Calculated properties

Compound & Space group & Method & Result \\
\hline
BaGa$_2$Si$_2$O$_8$ & C2/c & HSE06 hybrid DFT & unit cell volume (104 atoms) 1546 Å³; volume per atom 14.87 Å³ \\
AgCu$_5$ & P$\bar{6}$2m & PET-MAD-S 1.6 (machine-learned potential) & unit cell volume 75.01 Å³; number of formula units Z 1 \\